Compound  Space group  System  Functional  Remark  Result
tetragonal CaBaTe$_4$  P4/nbm, #125  point defect I$_{Te}$  r2SCAN+rVV10 with HSE06 band edges  -  zero-phonon line for electron capture in charge state 0 0.53 eV; lattice relaxation energy for electron capture by the 0 charge state 0.25 eV; avg. phonon energy (e⁻ capture at q = 0) 15 meV; lower bound on the HR factor for electron capture at charge 0 17.0; classical electron capture barrier for charge state 0 0.08 eV; PL peak position for radiative electron capture by the 0 charge state 0.28 eV
rhombohedral Ba$_3$AlB$_3$O$_9$  R-3, #148  point defect B$_{Al}$, site 3a at 0 0 0  r2SCAN with HSE06 band edges  further charges may be stable  ZPL for capture of a valence-band hole (initial charge state -1) 5.25 eV; reorganisation energy λ for hole capture by a centre of charge -1 1.77 eV; average vibrational quantum for hole capture by a center of charge -1 98 meV; S (Huang–Rhys, lower bound) for h⁺ capture at q = -1 18.0; classical barrier for nonradiative hole capture in charge state -1 1.72 eV; vertical emission energy for radiative hole capture by the -1 state 3.48 eV
tetragonal SnMg$_2$GeP$_4$  I-4, #82  point defect H$_{i}$  r2SCAN with HSE06 band edges  -  zero-phonon line for electron capture in charge state 0 1.20 eV; lattice relaxation energy for electron capture by the 0 charge state 0.87 eV
tetragonal ZrP$_2$S$_6$  P4$_2$/m, #84  point defect As$_{S}$, site 4j at 0.18 0.84 0  r2SCAN with HSE06 band edges  -  ZPL for capture of a valence-band hole (initial charge state -1) 1.39 eV; reorganisation energy λ for hole capture by a centre of charge -1 0.44 eV; average vibrational quantum for hole capture by a center of charge -1 30 meV; S (Huang–Rhys, lower bound) for h⁺ capture at q = -1 14.5; classical barrier for nonradiative hole capture in charge state -1 0.52 eV; vertical emission energy for radiative hole capture by the -1 state 0.96 eV
orthorhombic La$_4$SiO$_8$  Pnma, #62  point defect F$_{O}$, site 8d at 0.0 0.51 0.26  r2SCAN with HSE06 band edges  -  ZPL for capture of a valence-band hole (initial charge state 0) 4.89 eV; reorganisation energy λ for hole capture by a centre of charge 0 0.96 eV; average vibrational quantum for hole capture by a center of charge 0 53 meV; S (Huang–Rhys, lower bound) for h⁺ capture at q = 0 18.1; classical barrier for nonradiative hole capture in charge state 0 4.02 eV; vertical emission energy for radiative hole capture by the 0 state 3.93 eV
ZnSiAsP  I212121  Nb on Si's site  r2SCAN with HSE06 band edges  -  zero-phonon line for electron capture in charge state +1 1.19 eV; lattice relaxation energy for electron capture by the +1 charge state 0.08 eV; PL peak position for radiative electron capture by the +1 charge state 1.10 eV; photoluminescence linewidth at 300 K for recombination of a conduction-band electron with the defect in charge state +1 0.15 eV
orthorhombic KCa$_4$B$_3$O$_9$  Ama2, #40  point defect V$_{O}$, site 4b at 0.25 0.03 0.59  r2SCAN with HSE06 band edges  further charges may be stable  ZPL for capture of a valence-band hole (initial charge state 0) 3.64 eV; reorganisation energy λ for hole capture by a centre of charge 0 1.45 eV; average vibrational quantum for hole capture by a center of charge 0 87 meV; S (Huang–Rhys, lower bound) for h⁺ capture at q = 0 16.7; classical barrier for nonradiative hole capture in charge state 0 0.82 eV; vertical emission energy for radiative hole capture by the 0 state 2.19 eV
tetragonal TiSrO$_3$  P4mm, #99  point defect O$_{i}$  r2SCAN with HSE06 band edges  further charges may be stable; By its imaginary polar vibration the perfect crystal would distort at 0 K, and these numbers are for the undistorted form  ZPL for capture of a valence-band hole (initial charge state -2) 1.73 eV; classical barrier for nonradiative hole capture in charge state -2 0.08 eV
orthorhombic SmSeO$_3$Cl  Pnma, #62  point defect Ce$_{Sm}$  r2SCAN with HSE06 band edges  -  zero-phonon line for electron capture in charge state +1 3.80 eV; lattice relaxation energy for electron capture by the +1 charge state 0.91 eV; avg. phonon energy (e⁻ capture at q = +1) 72 meV; lower bound on the HR factor for electron capture at charge +1 12.6; classical electron capture barrier for charge state +1 2.28 eV; PL peak position for radiative electron capture by the +1 charge state 2.89 eV
monoclinic WRb$_2$O$_4$  C2/m, #12  point defect F$_{O}$, site 4i at 0.41 0 0.65  r2SCAN with HSE06 band edges  -  ZPL for capture of a valence-band hole (initial charge state 0) 3.93 eV; reorganisation energy λ for hole capture by a centre of charge 0 1.66 eV; average vibrational quantum for hole capture by a center of charge 0 46 meV; S (Huang–Rhys, lower bound) for h⁺ capture at q = 0 36.1; vertical emission energy for radiative hole capture by the 0 state 2.27 eV
hexagonal AgLa$_3$SiS$_7$  P6$_3$, #173  point defect V$_{Ag}$  r2SCAN with HSE06 band edges  -  zero-phonon line for electron capture in charge state 0 1.94 eV; lattice relaxation energy for electron capture by the 0 charge state 0.46 eV; avg. phonon energy (e⁻ capture at q = 0) 23 meV; classical electron capture barrier for charge state 0 1.18 eV; PL peak position for radiative electron capture by the 0 charge state 1.48 eV; photoluminescence linewidth at 300 K for recombination of a conduction-band electron with the defect in charge state 0 0.38 eV
Cs2HfF6  P-3m1  S on F's site  r2SCAN with HSE06 band edges  further charges may be stable  ZPL for capture of a valence-band hole (initial charge state -1) 5.33 eV; reorganisation energy λ for hole capture by a centre of charge -1 1.20 eV; average vibrational quantum for hole capture by a center of charge -1 39 meV; S (Huang–Rhys, lower bound) for h⁺ capture at q = -1 30.5; classical barrier for nonradiative hole capture in charge state -1 3.56 eV; vertical emission energy for radiative hole capture by the -1 state 4.13 eV